DFT results

SrCaIrZn (R3m, No. 160) by r2SCAN+rVV10 → single-layer strain on separation from the parent crystal 0.6 %, bulk layer spacing d 7.47 Å, shortest distance between atoms in adjacent layers 4.45 Å